DFT results

MgSeO4 in Cmcm, O and Se on each other's sites, charge: 0 / DFT-r2SCAN (remark: ends as another defect, in which an exchanged atom lies far from the site that it was given) / E$_{f}$ (close antisite pair): 6.55 eV
Zr5Ti7O24 in Pc, Ti and Zr on each other's sites, charge: 0 / DFT-r2SCAN / E$_{f}$ (close antisite pair): -0.11 eV
magnesium mercury cadmium sulfide (Mg$_{2}$HgCdS$_{4}$) in I$\bar{4}$2m, no. 121, Cd_Hg + Hg_Cd antisite pair, charge: 0 / DFT-r2SCAN / E$_{f}$ (close antisite pair): 0.00 eV
Ba1 Ge4 O9 in P321, no. 150, Ba_Ge + Ge_Ba antisite pair, charge: 0 / DFT-r2SCAN (remark: ends as another defect, in which an exchanged atom lies far from the site that it was given) / E$_{f}$ (close antisite pair): 7.31 eV
vasilite (Pd$_{16}$S$_{7}$), Pd_S + S_Pd antisite pair, charge: 0 / DFT-r2SCAN / E$_{f}$ (close antisite pair): 2.17 eV
vanadium molybdenum oxide (V$_{2}$MoO$_{8}$) in Cmm2, no. 35, Mo–V antisite pair, charge: 0 / r2SCAN+rVV10 (remark: Another defect let the crystal relax to a form that is 2 meV per atom lower, so the crystal is unstable at 0 K, and these numbers are for the undistorted form) / E$_{f}$ (close antisite pair): -0.25 eV
9R-BaRuO$_{3}$, Ba_Ru + Ru_Ba antisite pair, charge: 0 / DFT-r2SCAN (remark: ends as another defect, in which an exchanged atom lies far from the site that it was given) / E$_{f}$ (close antisite pair): 6.75 eV
In2Si2O7 in C2/m, In and Si on each other's sites, charge: 0 / DFT-r2SCAN / E$_{f}$ (close antisite pair): 4.41 eV
uranium ruthenium boride (URuB$_{4}$) in Cmmm, no. 65, B_Ru + Ru_B antisite pair, charge: 0 / DFT-r2SCAN / E$_{f}$ (close antisite pair): 3.84 eV
B2 TiCo in Pm$\bar{3}$m, no. 221, Co_Ti + Ti_Co antisite pair, charge: 0 / DFT-r2SCAN / E$_{f}$ (close antisite pair): 2.43 eV
Ba3Sn5 in Cmcm, Ba and Sn on each other's sites, charge: 0 / DFT-r2SCAN (remark: ends as another defect, in which an exchanged atom lies far from the site that it was given) / E$_{f}$ (close antisite pair): 1.31 eV